First-principles data

r2SCAN predicts that cubic K$_3$PtH$_6$ in Fm$\bar{3}$m, cubic has a highest vibration at Γ, without the longitudinal shift of 1870 cm⁻¹, a lowest optical vibration of 92 cm⁻¹ and a frequency of H in step with its own copies of 1068 cm⁻¹.